DFT results

r2SCAN gives AgCuTiTe3 [C2/m] a volume of the conventional unit cell of 606.0 Å³, a number of atoms in the cell of 24 and a volume per atom of 25.25 Å³.
PET-OMat-S (machine-learned potential) predicts that Gd$_{3}$PdRh$_{5}$In$_{3}$ [Imm2, No. 44] has a volume of the unit cell (Z = 2) of 454.4 Å³.